{"formula": "D024 ZrPd3", "sg": "No. 194", "xc": "r²SCAN", "volume of the conventional unit cell (Z = 4) [Å³]": 256.0, "volume per atom [Å³]": 16.00}
{"formula": "rhombohedral Ni3(TeO3)2Br2", "sg": "No. 166", "xc": "r2SCAN+rVV10", "conventional cell volume (hexagonal axes, 39 atoms) [Å³]": 657.2}
{"formula": "monoclinic Fe3O2F4", "sg": "No. 12", "xc": "r2SCAN+U", "volume of the unit cell [Å³]": 409.0, "number of formula units Z": 4, "volume per atom [Å³]": 11.36}
{"formula": "tetragonal ordered In0.25Ga0.25Al0.5P", "sg": "No. 121", "xc": "GFN1-xTB (tight binding)", "unit-cell volume [Å³]": 362.5, "number of atoms in the cell": 16, "volume per atom [Å³]": 22.66}
{"formula": "rhombohedral calcium gold phosphide (CaAu4P2)", "sg": "No. 166", "xc": "r²SCAN", "unit-cell volume (hexagonal axes) [Å³]": 399.9, "number of formula units Z": 3}
{"formula": "tetragonal copper cadmium gallium telluride (CuCd2GaTe4)", "sg": "No. 82", "xc": "HSE", "volume of the unit cell (Z = 2) [Å³]": 499.8, "volume per atom [Å³]": 31.24}
{"formula": "rhombohedral magnesium beryllium zinc telluride (MgBeZn2Te4)", "sg": "No. 160", "xc": "r²SCAN", "unit cell volume (hexagonal axes, Z = 3) [Å³]": 679.7}
{"formula": "triclinic RuP4", "xc": "r2SCANh", "cell volume [Å³]": 232.2, "number of formula units Z": 3}
{"formula": "monoclinic GaAl5P4As2", "sg": "No. 8", "xc": "PET-OMAD-S+D3(BJ) (machine-learned potential)", "conventional cell volume [Å³]": 495.1, "number of atoms in the cell": 24}
{"formula": "rhombohedral indium gallium aluminum nitride (In5GaAlN7)", "sg": "No. 160", "xc": "GFN1-xTB (tight binding)", "volume of the conventional unit cell (hexagonal axes) [Å³]": 557.1, "number of formula units Z": 3}
{"formula": "monoclinic GeMo2O5", "sg": "No. 15", "xc": "r2SCAN+U", "cell volume (32 atoms) [Å³]": 361.3}
{"formula": "orthorhombic ordered Al0.5In0.5P0.75Sb0.25", "sg": "No. 25", "xc": "GGA-PBEsol", "conventional cell volume [Å³]": 197.9, "number of atoms in the cell": 8}
{"formula": "TaWN2", "sg": "Imm2", "xc": "MACE-MPA-0 (machine-learned potential)", "cell volume V [Å³]": 83.17, "number of formula units Z": 2}
{"formula": "Y6Ga2Se9S3", "sg": "P1", "xc": "GGA-PBEsol", "volume of the unit cell (20 atoms) [Å³]": 487.0}
{"formula": "tetragonal zirconium niobium nitride (Zr4NbN4)", "sg": "No. 87", "xc": "MACE-MPA-0 (machine-learned potential)", "unit cell volume (18 atoms) [Å³]": 236.1}
{"formula": "InGa2PAs2", "sg": "P3m1", "xc": "DFT-LDA", "unit cell volume [Å³]": 137.9, "number of atoms in the cell": 6}
{"formula": "CsBa2At5", "sg": "Immm", "xc": "r2SCAN+rVV10", "unit-cell volume (Z = 2) [Å³]": 822.6}
{"formula": "tetragonal palladium indium telluride (Pd8In2Te)", "sg": "No. 123", "xc": "r²SCAN", "unit-cell volume (11 atoms) [Å³]": 186.0}
{"formula": "SnSiO4", "sg": "P21/c", "xc": "vdW-DF-cx", "cell volume V [Å³]": 121.1, "number of formula units Z": 2, "volume per atom [Å³]": 10.09}
{"formula": "orthorhombic zirconium molybdenum telluride (ZrMoTe4)", "sg": "No. 59", "xc": "DFT-LDA", "volume of the conventional unit cell [Å³]": 318.3, "number of atoms in the cell": 12, "volume per atom [Å³]": 26.53}
{"formula": "monoclinic Sb8O8BrCl3F4", "sg": "No. 6", "xc": "r2SCAN+rVV10", "cell volume [Å³]": 514.8, "number of atoms in the cell": 24, "volume per atom [Å³]": 21.45}
{"formula": "orthorhombic ordered CsGa0.5Al0.5H2", "sg": "No. 51", "xc": "r²SCAN", "unit cell volume [Å³]": 370.7, "number of atoms in the cell": 16}
{"formula": "NiAg11Sn3Sb", "sg": "Pm", "xc": "GGA-PBEsol", "unit cell volume (Z = 1) [Å³]": 284.5}
{"formula": "orthorhombic yttrium rhodium arsenide (Y3Rh4As4)", "sg": "No. 71", "xc": "r²SCAN", "unit cell volume [Å³]": 393.1, "number of formula units Z": 2, "volume per atom [Å³]": 17.87}